Calculated properties

At the SevenNet-0 (machine-learned potential) level, TiCrC₂ (space group R3m) shows a unit cell volume (hexagonal axes, Z = 3) of 112.0 Å³. According to MACE-MPA-0+D3(BJ) (machine-learned potential), AgHfVO₅ (space group C2/c) (remark: doubtful: it relaxed to a cell whose proportions differ from the given one's by over 8%) has a unit cell volume (32 atoms) of 465.3 Å³. At the PET-OMat-S (machine-learned potential) level, Si₅GeN₈ (space group Pm) shows a unit cell volume of 153.2 Å³, a number of formula units Z of 1 and a volume per atom of 10.95 Å³. According to DFT-PBE, MgTaO3 (space group Pm-3m) has a unit cell volume of 63.61 Å³ and a number of formula units Z of 1. According to BEEF-vdW, BaLaRu₂Ge₂ (space group P4mm) has a unit cell volume (Z = 1) of 150.2 Å³. At the DFT-r2SCAN level, Hf₅TlPbB₈ (space group P3m1) shows a unit cell volume of 192.8 Å³ and a number of formula units Z of 1. According to GFN1-xTB (tight binding), Nb₈Au (space group I4/mmm) has a unit cell volume of 324.8 Å³ and a number of formula units Z of 2. According to DFT-r2SCAN, Au2SnGe (space group R-3m) has a unit cell volume (hexagonal axes) of 253.4 Å³, a number of formula units Z of 3 and a volume per atom of 21.12 Å³. At the DFT-r2SCAN level, ordered WSTe₀.₅Se₀.₅ (space group Imm2) shows a unit cell volume of 509.2 Å³ and a number of atoms in the cell of 24. According to PET-OMat-S (machine-learned potential), Ta₄FeCo (space group I422) has a unit cell volume of 187.9 Å³, a number of atoms in the cell of 12 and a volume per atom of 15.66 Å³. At the r2SCAN-L level, Nb₃Ru₂Mo₄ (space group P3̄m1) shows a unit cell volume of 144.4 Å³, a number of formula units Z of 1 and a volume per atom of 16.04 Å³. According to DFT-r2SCAN, LaNiGa (space group P21/c) has a unit cell volume of 249.1 Å³ and a number of atoms in the cell of 12. At the DFT-PBE level, Cs₃AgTe₂ (space group Cmcm) shows a unit cell volume of 1133 Å³, a number of atoms in the cell of 24 and a volume per atom of 47.21 Å³. According to DFT-PBEsol, AgGa₂PSe₂ (space group I4̄m2) has a unit cell volume of 274.0 Å³, a number of formula units Z of 2 and a volume per atom of 22.84 Å³. According to DFT-r2SCAN, Sr₃Mg₂P₄ (space group C2/m) has a unit cell volume (18 atoms) of 441.7 Å³. According to r2SCAN+U, Cs2Mn(SO4)2·6H2O (space group P21/c) has a unit cell volume (Z = 2) of 742.1 Å³.